Simulation summary

1. hexagonal Ti₆PdSb₂ in P-62m: LAK unit cell volume 167.4 Å³, number of atoms in the cell 9, volume per atom 18.60 Å³